PET-OMAD-S (machine-learned potential) run on orthorhombic ZrTiSi2 (space group Cmmm) finished: cell volume V = 127.0 Å³, number of formula units Z = 2, volume per atom = 15.87 Å³
DFT-PBEsol run on HfPb5C3Ge3 (space group P3m1) finished: cell volume V (Z = 1) = 266.5 Å³
AM05 run on monoclinic Ti2Al3Ag3 (space group Pm) (remark: doubtful: the cells may differ in a second way, such as a distortion that only some of them made, so their differences needn't come from the stated change) finished: cell volume V = 128.7 Å³, number of formula units Z = 1, volume per atom = 16.09 Å³
SevenNet-0 (machine-learned potential) run on orthorhombic Ru3Ir (space group Pmm2) finished: cell volume V = 56.54 Å³, number of atoms in the cell = 4
DFT-PBEsol run on SnSiO4 (space group P-421m) finished: cell volume V = 118.7 Å³, number of atoms in the cell = 12
rev-vdW-DF2 run on trigonal NbWHfC3 (space group P3m1) finished: cell volume V (6 atoms) = 84.38 Å³
DFT-PBEsol run on orthorhombic BaYPt2 (space group Amm2) finished: cell volume V = 200.3 Å³, number of formula units Z = 2
DFT (r2SCAN) run on orthorhombic CdMgSe2 (space group Pmc21) finished: cell volume V = 220.4 Å³, number of formula units Z = 2, volume per atom = 27.54 Å³
rigid-ion Morse (force field) run on anatase TiO2 (space group I41/amd) finished: cell volume V (Z = 4) = 137.0 Å³
hybrid DFT (HSE06) run on SrCa2YTe4 (space group P2/m) finished: cell volume V (Z = 1) = 258.4 Å³
r²SCAN+U run on cubic Fr2RbFeF6 (space group Fm-3m) finished: cell volume V = 806.8 Å³, number of atoms in the cell = 40, volume per atom = 20.17 Å³
r²SCAN+rVV10 run on orthorhombic La2RuC (space group Immm) finished: cell volume V (8 atoms) = 209.8 Å³
PET-OMat-S (machine-learned potential) run on tetragonal VFe2Ni5 (space group I4/mmm) finished: cell volume V = 179.5 Å³, number of formula units Z = 2
MACE-MPA-0 (machine-learned potential) run on hexagonal WN (space group P63mc) finished: cell volume V = 48.11 Å³, number of formula units Z = 2
DFT (r2SCAN) run on orthorhombic CrMnAs2 (space group Pnnm) finished: cell volume V (8 atoms) = 137.0 Å³, volume per atom = 17.13 Å³
DFT (r2SCAN) run on hexagonal ScVC2 (space group P-6m2) finished: cell volume V = 42.60 Å³, number of formula units Z = 1, volume per atom = 10.65 Å³
HSE06+D3 run on hexagonal TiW17Se36 (space group P-6m2) finished: cell volume V (Z = 1) = 1021 Å³
r²SCAN+rVV10 run on rhombohedral Tl2ZrBr6 (space group R-3) finished: cell volume V (hexagonal axes, 27 atoms) = 856.7 Å³, volume per atom = 31.73 Å³
r²SCAN+rVV10 run on Hf3TaS5Te3 (space group P3m1) finished: cell volume V (Z = 1) = 294.5 Å³
r²SCAN-L run on orthorhombic Ir2CuPtAl4 (space group C222) finished: cell volume V (16 atoms) = 222.0 Å³
DFT (r2SCAN) run on wurtzite CdS (space group P63mc) finished: cell volume V (Z = 2) = 101.8 Å³, volume per atom = 25.44 Å³
rVV10 run on C14H10N4S4 (space group C2/m) finished: cell volume V (64 atoms) = 705.5 Å³
DFT-PBE run on tetragonal BaCo2Bi2O (space group P4/mmm) finished: cell volume V = 135.8 Å³, number of atoms in the cell = 6
MACE-MPA-0+D3(BJ) (machine-learned potential) run on monoclinic Cd2Hg3ZnS6 (space group Cm) finished: cell volume V (24 atoms) = 589.5 Å³
r²SCAN+rVV10 run on trigonal WNb3Se4Te4 (space group P3m1) finished: cell volume V (12 atoms) = 290.8 Å³, volume per atom = 24.24 Å³
DFT (LDA) run on trigonal Ge2Sc2Te5 (space group P-3m1) finished: cell volume V (9 atoms) = 244.2 Å³
DFT (r2SCAN) run on NaLi2In6 (space group Immm) finished: cell volume V = 432.2 Å³, number of formula units Z = 2
DFT (r2SCAN) run on face-centered cubic Li finished: cell volume V (4 atoms) = 81.13 Å³
hybrid DFT (HSE06) run on tetragonal Cs2SI2Br4 (space group I4/mmm) finished: cell volume V = 697.4 Å³, number of atoms in the cell = 18
r²SCAN+rVV10 run on cubic La3BiO (space group Pm-3m) finished: cell volume V (Z = 1) = 128.8 Å³, volume per atom = 25.76 Å³
DFT (LDA) run on trigonal Ga4Se3S (space group P3m1) finished: cell volume V = 182.2 Å³, number of atoms in the cell = 8
DFT (LDA) run on tetragonal SnZnO2 (space group P4mm) finished: cell volume V (Z = 1) = 64.46 Å³, volume per atom = 16.11 Å³